Simulation summary

crystal, symmetry, case, functional, remark, result
TlV₂Br₆, C2/m, -, HSE06, -, maximum absolute site-projected moment within V spheres 2.52 μB
KPbCuCl6, C2, -, r2SCAN+rVV10, -, energy above hull (E_hull) 94 meV per atom; cohesion energy 3.00 eV/atom; crystal density 3.39 g/cm3; formation energy with SOC -1.188 eV/atom
I4/mmm Sr₂TiO₄ (001) covered by P6₃/mmc CuAlO₂ (101̄0), -, -, r2SCAN+rVV10, -, work of separation 0.546 J m-2; shortest nearest-neighbour distance across the interface 2.01 Å; dipole-induced potential shift at the interface 0.795 eV
K₃CeCu₂Cl₉, C2/m, -, r2SCAN+rVV10, -, heat of formation -1.9 eV/atom
AgTi₄Se₈, F4̄3m, -, HSE06, -, calculated min. direct gap 0.40 eV
Sr₂PdAuAs₂, P6̄m2, -, r2SCAN, -, EFG Vzz (Sr) -1.18 ×10²¹ V/m²; (Vxx − Vyy)/Vzz at the Sr site 0.00; magnitude of e²qQ/h at the Sr site 8.69 MHz; highest nuclear quadrupole resonance frequency of strontium 1.45 MHz
Pnma Ca₂Sn (100)/P2/c NiWO₄ (010) heterointerface, -, -, r2SCAN+rVV10 with HSE06 band edges, -, ΔEv (Ca₂Sn relative to NiWO₄) 3.81 eV; ΔEc (Ca₂Sn relative to NiWO₄) 0.30 eV
La₂NpN₄, Pbam, -, r2SCAN, -, total magnetic moment per atom 0.0 μB per atom
Ti₅Sn, -, "(100) surface slab, thickness ≈ 8 Å, Zr substituted for the outermost Ti", r2SCAN, -, mean density of states in a window of roughly ±0.2 eV centred on EF 1.000 states/eV per atom
"non-crystalline Al–Si–Hf–O–N (18.9 at.% Al, 12.3 at.% Si, 7.3 at.% Hf, 49.2 at.% O and 12.3 at.% N)", -, -, r2SCAN+rVV10, a learned potential made the glass, volumetric mass density 4.48 g/cm3
RbTlSrCl6, P-31c, -, r2SCAN+rVV10, -, centroid of the occupied Cl 3p PDOS (E_VBM = 0) -0.75 eV
aluminium tantalate, C2/m, absolute temperature 300 K, r2SCAN, -, median mean free path (MFP) of heat-conducting phonons 100 nm; median vg (heat carriers) 3.3 km s⁻¹; τ_median of heat-conducting phonons 25 ps
C₆H₇Cl₂N, P2₁/c, -, r2SCAN+rVV10, -, energy above hull (E_hull) 195 meV per atom; cohesion energy 4.57 eV/atom; crystal density 1.53 g/cm3
Li2PuCl8, C2/m, -, r2SCAN+rVV10, -, in-plane electron mass 14 m₀; electron DOS effective mass 11 m₀; effective density of states in the conduction band at 300 K 9.8e+20 cm⁻³; energy separation to the next conduction band of the same spin 0.31 eV; energy distance to the bottom of the conduction band of opposite spin 0.97 eV; effective mass of a hole (m*h) 4.7 m₀
CaLa2Te3, P-3m1, -, r2SCAN+rVV10, -, volume-specific absorption cross-section σ_abs/V of a small sphere in H₂O (400–700 nm) 12 μm²/μm³; volume-specific absorption cross-section σ_abs/V of a small sphere in H₂O (700–1350 nm) 21 μm²/μm³
GeNF, Cmc2₁, -, r2SCAN+rVV10, -, EFG Vzz (Ge) 5.92 ×10²¹ V/m²; (Vxx − Vyy)/Vzz at the Ge site 0.51; magnitude of e²qQ/h at the Ge site 28.1 MHz; highest nuclear quadrupole resonance frequency of germanium 4.58 MHz; EFG Vzz (N) -9.20 ×10²¹ V/m²; (Vxx − Vyy)/Vzz at the N site 0.01